First-principles data

- rhombohedral As1 Se3 Tl3 (space group R3m): r²SCAN+rVV10 phonon entropy Sph(50 K) 107.8 J/(mol K), phonon entropy Sph(100 K) 198.1 J/(mol K), phonon entropy Sph(200 K) 308.0 J/(mol K), phonon entropy Sph(298 K) 375.2 J/(mol K), phonon entropy Sph(600 K) 495.6 J/(mol K), phonon entropy Sph(1000 K) 584.5 J/(mol K)
- monoclinic Hf1 Mg3 N6 Zr2 (space group C2/m): DFT (r2SCAN) phonon entropy Sph(50 K) 8 J/(mol K), phonon entropy Sph(100 K) 40 J/(mol K), phonon entropy Sph(200 K) 126 J/(mol K), phonon entropy Sph(298 K) 208 J/(mol K), phonon entropy Sph(600 K) 386 J/(mol K), phonon entropy Sph(1000 K) 533 J/(mol K)
- rhombohedral Cd1 Cl6 K4 (space group R-3c): r²SCAN+rVV10 phonon entropy Sph(50 K) 60 J/(mol K), phonon entropy Sph(100 K) 173 J/(mol K), phonon entropy Sph(200 K) 334 J/(mol K), phonon entropy Sph(298 K) 439 J/(mol K), phonon entropy Sph(600 K) 627 J/(mol K), phonon entropy Sph(1000 K) 767 J/(mol K)
- trigonal Co1 O9 Sr3 Ti2 (space group P-3m1): r²SCAN+U phonon entropy Sph(50 K) 15 J/(mol K), phonon entropy Sph(100 K) 72 J/(mol K), phonon entropy Sph(200 K) 201 J/(mol K), phonon entropy Sph(298 K) 309 J/(mol K), phonon entropy Sph(600 K) 540 J/(mol K), phonon entropy Sph(1000 K) 723 J/(mol K)
- trigonal Ba3 Mg1 O8 Si2 (space group P-3): DFT (r2SCAN) phonon entropy Sph(50 K) 31 J/(mol K), phonon entropy Sph(100 K) 95 J/(mol K), phonon entropy Sph(200 K) 214 J/(mol K), phonon entropy Sph(298 K) 309 J/(mol K), phonon entropy Sph(600 K) 514 J/(mol K), phonon entropy Sph(1000 K) 682 J/(mol K)
- SrAl4 (space group I4/mmm): DFT (r2SCAN) phonon entropy Sph(50 K) 12.0 J/(mol K), phonon entropy Sph(100 K) 43.5 J/(mol K), phonon entropy Sph(200 K) 103.0 J/(mol K), phonon entropy Sph(298 K) 146.5 J/(mol K), phonon entropy Sph(600 K) 229.0 J/(mol K), phonon entropy Sph(1000 K) 292.0 J/(mol K)
- cubic Na₂WO₄: DFT (r2SCAN) phonon entropy Sph(50 K) 12.6 J/(mol K), phonon entropy Sph(100 K) 44.1 J/(mol K), phonon entropy Sph(200 K) 108.5 J/(mol K), phonon entropy Sph(298 K) 158.9 J/(mol K), phonon entropy Sph(600 K) 263.9 J/(mol K), phonon entropy Sph(1000 K) 348.6 J/(mol K) [measured: standard entropy 161 J/(mol K)]
- trigonal Cr1 S1 Te1 (space group P3m1): r²SCAN+rVV10 phonon entropy Sph(50 K) 12.0 J/(mol K), phonon entropy Sph(100 K) 35.4 J/(mol K), phonon entropy Sph(200 K) 73.5 J/(mol K), phonon entropy Sph(298 K) 99.9 J/(mol K), phonon entropy Sph(600 K) 150.0 J/(mol K), phonon entropy Sph(1000 K) 187.8 J/(mol K)
- tetragonal F1 Na5 Nd4 O16 Si4 (space group I-4): DFT (r2SCAN) phonon entropy Sph(50 K) 48 J/(mol K), phonon entropy Sph(100 K) 177 J/(mol K), phonon entropy Sph(200 K) 435 J/(mol K), phonon entropy Sph(298 K) 639 J/(mol K), phonon entropy Sph(600 K) 1077 J/(mol K), phonon entropy Sph(1000 K) 1437 J/(mol K)
- orthorhombic P2 Ti1 (space group Pnma): DFT (r2SCAN) phonon entropy Sph(50 K) 1.2 J/(mol K), phonon entropy Sph(100 K) 9.9 J/(mol K), phonon entropy Sph(200 K) 37.5 J/(mol K), phonon entropy Sph(298 K) 61.2 J/(mol K), phonon entropy Sph(600 K) 109.2 J/(mol K), phonon entropy Sph(1000 K) 146.4 J/(mol K)
- monoclinic Al1 S3 Te1 (space group P2₁/c): r²SCAN+rVV10 phonon entropy Sph(50 K) 23.0 J/(mol K), phonon entropy Sph(100 K) 57.5 J/(mol K), phonon entropy Sph(200 K) 114.0 J/(mol K), phonon entropy Sph(298 K) 155.5 J/(mol K), phonon entropy Sph(600 K) 237.0 J/(mol K), phonon entropy Sph(1000 K) 299.5 J/(mol K)
- Ni2Ge3O8 (space group C2/m): r²SCAN+U phonon entropy Sph(50 K) 8 J/(mol K), phonon entropy Sph(100 K) 38 J/(mol K), phonon entropy Sph(200 K) 120 J/(mol K), phonon entropy Sph(298 K) 202 J/(mol K), phonon entropy Sph(600 K) 389 J/(mol K), phonon entropy Sph(1000 K) 545 J/(mol K)
- hexagonal Rh1 Sn1 Zr1 (space group P-62c): DFT (r2SCAN) phonon entropy Sph(50 K) 11.1 J/(mol K), phonon entropy Sph(100 K) 38.1 J/(mol K), phonon entropy Sph(200 K) 80.7 J/(mol K), phonon entropy Sph(298 K) 108.6 J/(mol K), phonon entropy Sph(600 K) 159.6 J/(mol K), phonon entropy Sph(1000 K) 197.7 J/(mol K)
- monoclinic Ir1 Mg1 O6 Y2 (space group P2₁/c): DFT (r2SCAN) phonon entropy Sph(50 K) 10 J/(mol K), phonon entropy Sph(100 K) 44 J/(mol K), phonon entropy Sph(200 K) 122 J/(mol K), phonon entropy Sph(298 K) 191 J/(mol K), phonon entropy Sph(600 K) 342 J/(mol K), phonon entropy Sph(1000 K) 464 J/(mol K)
- monoclinic Mg1 Se3 Zr1 (space group P2₁/m): r²SCAN+rVV10 phonon entropy Sph(50 K) 19.5 J/(mol K), phonon entropy Sph(100 K) 61.5 J/(mol K), phonon entropy Sph(200 K) 129.5 J/(mol K), phonon entropy Sph(298 K) 175.5 J/(mol K), phonon entropy Sph(600 K) 260.0 J/(mol K), phonon entropy Sph(1000 K) 323.0 J/(mol K)
- CaZn2TeO6 (space group R3): DFT (r2SCAN) phonon entropy Sph(50 K) 16 J/(mol K), phonon entropy Sph(100 K) 56 J/(mol K), phonon entropy Sph(200 K) 138 J/(mol K), phonon entropy Sph(298 K) 207 J/(mol K), phonon entropy Sph(600 K) 357 J/(mol K), phonon entropy Sph(1000 K) 479 J/(mol K)